Computed values

At the DFT-r2SCAN level, 6H-perovskite Ba3YRu2O9 shows a vib. free energy (50 K) of 55 meV/atom, a vib. free energy (100 K) of 52 meV/atom, a vib. free energy (200 K) of 39 meV/atom, a vib. free energy (298 K) of 17 meV/atom, a vib. free energy (600 K) of -87 meV/atom and a vib. free energy (1000 K) of -281 meV/atom.
According to DFT-r2SCAN, tetragonal In4 Mg5 Pd1 (P4/mmm) has a plasma frequency ωp of 7.73 eV, an RMS Fermi velocity of 11.6 ×10⁵ m/s, a resistivity–mean free path product (ρλ) of 10.3 ×10⁻¹⁶ Ω m², a minimum plasma frequency of 6.43 eV, a maximum Drude plasma frequency of 8.30 eV and a resistivity–mean free path product along the best axis of 9.35 ×10⁻¹⁶ Ω m².
At the r2SCAN+U level, trigonal Br6 Ca1 Pu1 Rb1 (P-31c) shows a net magnetization of 0.16 T.
According to r2SCAN+rVV10, against HSE06's band edges, Ge on Te's site in Mg3HgTe4 (P-43m) has a donor ionisation energy (EC − ED) of 1.10 eV, an acceptor ionization energy of 1.17 eV, a trap depth of the deepest defect level, relative to the nearest band edge of 0.88 eV, a peak emission energy Eem of the defect of 0.00 eV and a classical barrier for nonradiative carrier capture of 0.01 eV.
According to DFT-r2SCAN, BiAuO2 (P21/m) has a distance to the convex hull of 49 meV/atom, a cohesive energy of the solid of 3.66 eV/atom, a mass density of 10.37 g cm⁻³ and a formation energy with SOC of -0.699 eV/atom.
At the DFT-r2SCAN level, Fe2ZrAl (Fm-3m) shows a mean Bader basin volume V_Bader of Fe of 17.1 Å3, a mean Bader basin volume V_Bader of Zr of 13.8 Å3 and a mean Bader basin volume V_Bader of Al of 11.2 Å3.
According to r2SCAN+rVV10, monoclinic F12 Sb2 Sr1 (C2) has a bulk modulus B of 17 GPa.
At the DFT-r2SCAN level, monoclinic Ge1 N1 Pt1 Sr2 (P21/m) shows a mean atoms-in-molecules (AIM) charge on Sr of 1.43 e, a mean atoms-in-molecules (AIM) charge on Pt of -1.58 e, a mean atoms-in-molecules (AIM) charge on Ge of 0.47 e and a mean atoms-in-molecules (AIM) charge on N of -1.76 e.